| Compound | Space group | System | Method | Remark | Result |
|---|---|---|---|---|---|
| zircon-type hafnium silicate | - | Al in an interstitial position (Al_i) | HSE06 | - | zero-phonon line energy E_ZPL for capture of a hole by the defect with charge 0 6.26 eV; reorganization energy for hole capture by the q = 0 defect 1.01 eV; average phonon energy for hole capture in charge state 0 74 meV; S (Huang–Rhys, lower bound) for h⁺ capture at q = 0 13.6; classical barrier for nonradiative hole capture in charge state 0 6.83 eV; emission peak energy for radiative hole capture in charge state 0 5.25 eV |
| scheelite-type CaZnF4 | - | interstitial F (F_i) | r2SCAN with HSE06 band edges | further charges may be stable | zero-phonon line energy E_ZPL for capture of an electron by the defect with charge 0 4.87 eV; relaxation energy E_rel (electron capture, initial charge 0) 3.09 eV; average vibrational quantum for electron capture by a centre of charge 0 51 meV; classical activation energy for non-radiative electron capture by a centre of charge 0 0.26 eV; peak photon energy emitted if electron capture by the 0 charge state is radiative 1.78 eV; FWHM at 300 K of the luminescence from electron capture by a centre of charge 0 1.08 eV |
| alpha-ZnP2O6 | C2/c | N on O's site, site 8f at 0.15 0.49 0.46 | r2SCAN with HSE06 band edges | further charges may be stable | zero-phonon line energy E_ZPL for capture of an electron by the defect with charge 0 4.61 eV; relaxation energy E_rel (electron capture, initial charge 0) 1.40 eV; average vibrational quantum for electron capture by a centre of charge 0 97 meV; lower bound on the electron–phonon coupling strength (Huang–Rhys S) for electron capture at defect charge 0 14.4; classical activation energy for non-radiative electron capture by a centre of charge 0 1.84 eV; peak photon energy emitted if electron capture by the 0 charge state is radiative 3.21 eV |
| tetragonal yttrium niobate | - | interstitial O (O_i) | r2SCAN with HSE06 band edges | - | zero-phonon line energy E_ZPL for capture of an electron by the defect with charge 0 2.78 eV; relaxation energy E_rel (electron capture, initial charge 0) 2.42 eV |
| Mg3Nb2O8 | Cmce | interstitial O (O_i) | r2SCAN with HSE06 band edges | - | zero-phonon line energy E_ZPL for capture of an electron by the defect with charge 0 3.08 eV; classical activation energy for non-radiative electron capture by a centre of charge 0 0.00 eV |
| Cu2MgSiS4 | I-42m | N on the S site (N_S) | r2SCAN with HSE06 band edges | further charges may be stable | zero-phonon line energy E_ZPL for capture of an electron by the defect with charge 0 2.20 eV; relaxation energy E_rel (electron capture, initial charge 0) 0.22 eV; average vibrational quantum for electron capture by a centre of charge 0 52 meV; classical activation energy for non-radiative electron capture by a centre of charge 0 4.50 eV; peak photon energy emitted if electron capture by the 0 charge state is radiative 1.98 eV; FWHM at 300 K of the luminescence from electron capture by a centre of charge 0 0.29 eV |
| ZrSi2O6 | C2/c | Si antisite on the Zr site (Si_Zr) | r2SCAN with HSE06 band edges | further charges may be stable | zero-phonon line energy E_ZPL for capture of an electron by the defect with charge +1 5.52 eV; relaxation energy E_rel (electron capture, initial charge +1) 1.80 eV; average vibrational quantum for electron capture by a centre of charge +1 72 meV; lower bound on the electron–phonon coupling strength (Huang–Rhys S) for electron capture at defect charge +1 25.1; classical activation energy for non-radiative electron capture by a centre of charge +1 1.92 eV; peak photon energy emitted if electron capture by the +1 charge state is radiative 3.72 eV |
| Mg4CdS5 | I-4m2 | F on the S site (F_S), 4f site at (0, 0.5, 0.05) | r2SCAN with HSE06 band edges | - | zero-phonon line energy E_ZPL for capture of a hole by the defect with charge -1 2.34 eV; reorganization energy for hole capture by the q = -1 defect 0.88 eV; average phonon energy for hole capture in charge state -1 24 meV; S (Huang–Rhys, lower bound) for h⁺ capture at q = -1 36.7; classical barrier for nonradiative hole capture in charge state -1 0.61 eV; emission peak energy for radiative hole capture in charge state -1 1.46 eV |
| IrPTe | Pbca | S on the P site (S_P) | r2SCAN with HSE06 band edges | - | zero-phonon line energy E_ZPL for capture of a hole by the defect with charge 0 1.28 eV; reorganization energy for hole capture by the q = 0 defect 0.18 eV; average phonon energy for hole capture in charge state 0 30 meV; S (Huang–Rhys, lower bound) for h⁺ capture at q = 0 6.2; classical barrier for nonradiative hole capture in charge state 0 1.61 eV; emission peak energy for radiative hole capture in charge state 0 1.09 eV |
| CaHAsO4·H2O | Pbcn | H vacancy, site 8d at 0.19 0.24 0.31 | r2SCAN+rVV10 with HSE06 band edges | - | zero-phonon line energy E_ZPL for capture of an electron by the defect with charge 0 4.21 eV; relaxation energy E_rel (electron capture, initial charge 0) 1.62 eV; average vibrational quantum for electron capture by a centre of charge 0 96 meV; classical activation energy for non-radiative electron capture by a centre of charge 0 1.04 eV; peak photon energy emitted if electron capture by the 0 charge state is radiative 2.59 eV; FWHM at 300 K of the luminescence from electron capture by a centre of charge 0 0.95 eV |
| KAgO | I4/mmm | vacancy on the O sublattice (V_O) | r2SCAN with HSE06 band edges | further charges may be stable | zero-phonon line energy E_ZPL for capture of an electron by the defect with charge +1 2.23 eV; relaxation energy E_rel (electron capture, initial charge +1) 0.33 eV; average vibrational quantum for electron capture by a centre of charge +1 37 meV; lower bound on the electron–phonon coupling strength (Huang–Rhys S) for electron capture at defect charge +1 8.8; classical activation energy for non-radiative electron capture by a centre of charge +1 2.74 eV; peak photon energy emitted if electron capture by the +1 charge state is radiative 1.90 eV |
| Cu2MgGeTe4 | I-42m | F on Te's site | r2SCAN+rVV10 with HSE06 band edges | - | zero-phonon line energy E_ZPL for capture of an electron by the defect with charge +1 0.47 eV; classical activation energy for non-radiative electron capture by a centre of charge +1 0.00 eV |
| SrNb2O6 (strontium metaniobate) | P21/c | N on the O site (N_O), 4e Wyckoff site, (x, y, z) = (0.45, 0.64, 0.71) | r2SCAN with HSE06 band edges | - | zero-phonon line energy E_ZPL for capture of an electron by the defect with charge 0 2.62 eV |
| β-Si3N4 | P63/m | interstitial Mn | r2SCAN with HSE06 band edges | - | zero-phonon line energy E_ZPL for capture of an electron by the defect with charge +2 2.99 eV; relaxation energy E_rel (electron capture, initial charge +2) 0.56 eV; average vibrational quantum for electron capture by a centre of charge +2 88 meV; lower bound on the electron–phonon coupling strength (Huang–Rhys S) for electron capture at defect charge +2 6.3; classical activation energy for non-radiative electron capture by a centre of charge +2 2.67 eV; peak photon energy emitted if electron capture by the +2 charge state is radiative 2.44 eV |
| 2H-tin disulfide | P-3m1 | Sb on the Sn site (Sb_Sn) | r2SCAN+rVV10 with HSE06 band edges | - | zero-phonon line energy E_ZPL for capture of a hole by the defect with charge 0 1.45 eV; reorganization energy for hole capture by the q = 0 defect 0.40 eV; average phonon energy for hole capture in charge state 0 32 meV; S (Huang–Rhys, lower bound) for h⁺ capture at q = 0 12.3; classical barrier for nonradiative hole capture in charge state 0 0.70 eV; emission peak energy for radiative hole capture in charge state 0 1.05 eV |
| Mg3CdTe4 | P-43m | Nd on the Cd site (Nd_Cd) | r2SCAN+rVV10 with HSE06 band edges | further charges may be stable | zero-phonon line energy E_ZPL for capture of a hole by the defect with charge 0 2.49 eV; reorganization energy for hole capture by the q = 0 defect 0.20 eV; average phonon energy for hole capture in charge state 0 28 meV; S (Huang–Rhys, lower bound) for h⁺ capture at q = 0 7.2; classical barrier for nonradiative hole capture in charge state 0 6.53 eV; emission peak energy for radiative hole capture in charge state 0 2.29 eV |